Computed values

Compound & Space group & Functional & Remark & Heat of formation [eV atom⁻¹] & measured \\
\hline
Cs2TlAgBr6 & Fm-3m & optB88-vdW & - & -1.10 & - \\
strontium germanate & Pm-3m & PBE0 & - & -2.28 & - \\
C7H8Br3N & P21/c & r2SCAN+rVV10 & - & -0.12 & - \\
chalcopyrite silver gallium diselenide & - & PBEsol & - & -0.41 & formation enthalpy = -239.4 kJ/mol (298 K, EMF) \\
UGeTe & I4/mmm & r2SCAN & - & -0.75 & - \\
strontium orthostannate & P42/ncm & WC & doubtful: it includes the strain energy of another functional's geometry & -2.63 & - \\
AgTiZr2C & P4/mmm & r2SCAN & - & -0.41 & - \\
NpK2RbS4 & P2/m & r2SCAN+rVV10 & - & -1.51 & - \\
In5Ge & Cmmm & LDA & doubtful: it includes the strain energy of another functional's geometry & 0.09 & - \\
AuBa4 & Pm-3m & r2SCAN & - & -0.34 & - \\
Pd4AcH6 & P1 & r2SCAN & - & -0.35 & - \\
Al4NbHf & F-43m & r2SCAN & - & -0.43 & - \\
corundum-type dimanganese trioxide & - & HSE06 & - & -1.70 & Mn2O3 (bixbyite, Ia-3): formation enthalpy = -959 kJ/mol (298 K) \\
AlRu34O2 & P3m1 & r2SCAN & - & -0.15 & - \\
Ba3Y2Cu2PtO10 & C2/m & r2SCAN & - & -2.41 & - \\
IrBa2RbO4 & I4/mmm & r2SCAN & - & -1.97 & - \\